Computed values

HSE06 run on ZnMn2GeO6 (R3, No. 146) finished: sizes of the largest moments within atomic spheres (Mn) = 4.12 μB
r²SCAN run on Ag-Ga-Al compound Ag3Ga2Al (Pmmn, No. 59) finished: interband ε2 (3 eV) = 13, interband ε2 (5 eV) = 3.2
r²SCAN run on 3R-Nb2CS2 finished: density = 5.24 g/cm³, energy above competing phases = 36 meV/atom, cohesive energy = 6.31 eV/atom, states at Fermi level = 0.31 per eV per atom
CHGNet 0.3.0 (machine-learned potential) run on strontium osmium zinc oxide (Sr2OsZnO6) (C2/m, No. 12) finished: lowest optical phonon at the zone centre (negative if imaginary) = 53.88 cm⁻¹
r²SCAN run on Sr-Pt-Ga compound SrPt5Ga2 (Immm, No. 71) finished: states at the Fermi level per eV per atom of its element (Sr 4d) = 0.18, states at the Fermi level per eV per atom of its element (Pt 5d) = 0.28, states at the Fermi level per eV per atom of its element (Ga 4s) = 0.062, states at the Fermi level per eV per atom of its element (Ga 4p) = 0.22
SevenNet-0+D3(BJ) (machine-learned potential) run on MgH6Cu3O6Cl2 (P-3m1, No. 164), F substitutional on O, 1 in 18 finished: substitution energy = -0.51 eV
r²SCAN+rVV10 run on Y8Pt3Te4S (R-3m, No. 166) finished: wavelength (dip in reflectance) = 670 nm, reflectance (dip in reflectance) = 19 %
r²SCAN run on hafnium zirconium nickel arsenide (Hf2ZrNi4As4) (Pm, No. 6), at 300 K (remark: metallic, and in good metals electrons carry most of the heat; the lattice part leaves out scattering by electrons, so may be too high) finished: lattice thermal conductivity within one 100 nm grain (a) = 2.0 W/(m K), lattice thermal conductivity within one 100 nm grain (b) = 3.5 W/(m K), lattice thermal conductivity within one 100 nm grain (c) = 2.8 W/(m K)
r²SCAN shifted to the HSE06 gap run on potassium palladium platinum oxide (K2PdPtO4) (Amm2, No. 38) finished: refractive index at 589 nm (along a) = 1.90, refractive index at 589 nm (along b) = 1.66, refractive index at 589 nm (along c) = 2.17
rVV10 run on lead sulfide (Pb2S3) (R-3m, No. 166), on the lattice of Sn2S3 finished: lowest optical phonon at the zone centre (negative if imaginary) = 41.25 cm⁻¹
HSEsol run on Sb2S2Te (I4/mmm) finished: theoretical band gap = 0.00 eV
r²SCAN run on zirconium titanium nickel phosphide (ZrTi2Ni4P4) (Pm, No. 6) finished: sunlight absorbed by an opaque piece = 47 %, daylight through a 10 nm film = 23 %, width of hyperbolic range = 0.00 eV, mean interband ε2 from 800 to 2500 nm = 32
r²SCAN run on Zr-Ir compound Zr7Ir3 (P6_3mc, No. 186) finished: bulk modulus = 123 GPa
isotropic Eliashberg theory in r²SCAN run on CaNb2CN2 (R-3m, No. 166) finished: superconducting temperature by isotropic Eliashberg theory = 0.0 K
r²SCAN+rVV10 run on Ba2SrCaC4O12 (Pm, No. 6) (remark: doubtful) finished: hole mass (harmonic mean over directions) = 2.654 m_e
r²SCAN shifted to the HSE06 gap run on Cu3SbS3 (P2_1/c, No. 14) finished: refractive index at 589 nm (at 5° from a) = 3.21, refractive index at 589 nm (nearly perpendicular to the ab plane) = 3.37, refractive index at 589 nm (along b) = 3.50
r²SCAN+rVV10 run on rubidium potassium tin antimonide (RbK2SnSb3) (Cm, No. 8) finished: nearest neighbours (Sn–Sb) = 2.87 Å, nearest neighbours (Sb–Sb) = 2.88 Å, nearest neighbours (K–Sn) = 3.57 Å, nearest neighbours (K–Sb) = 3.60 Å, nearest neighbours (Rb–Sn) = 3.63 Å
r²SCAN run on BaMo2O5(SeO3)2 (Cmc2_1, No. 36) finished: nearest neighbours (Se–O) = 1.70 Å, nearest neighbours (Mo–O) = 1.71 Å, nearest neighbours (Ba–O) = 2.73 Å
r²SCAN run on HfCd (P4/nmm) finished: states at Fermi level with spin-orbit coupling = 0.51 per eV per atom
r²SCAN run on green phase BaY2CuO5, at 600 K finished: median free path (heat carriers) = 21 nm, median speed (heat carriers) = 2.9 km/s, median lifetime (heat carriers) = 6.0 ps
r²SCAN shifted to the HSE06 gap run on rubidium nickel sulfide (RbNi2S3) (R-3m, No. 166) finished: theoretical onset above band gap = 0.06 eV, onset of direct absorption at 10 per μm = 1.77 eV, direct absorption at 589 nm = 15 per μm, efficiency of an ideal solar cell 0.5 μm thick by direct absorption = 30.2 %
r²SCAN run on Zr4Fe2N (Fd-3m) finished: volume = 16.4 Å³ per atom
BEEF-vdW run on scandium chromium nitride (ScCr5N6) (C2/m, No. 12), at 4 GPa finished: density of states within about 0.4 eV of the Fermi level = 0.612 states/eV per atom, spin polarisation near the Fermi level = 66.76 %, largest spin moment on one atom = 2.608 μB
r²SCAN+rVV10 run on CsInCl2 (C2/m) finished: hole mass (along b) = 0.76 m_e, hole mass (at 7° from c) = 1.4 m_e, hole mass (at 7° from the normal to the bc plane) = 6.5 m_e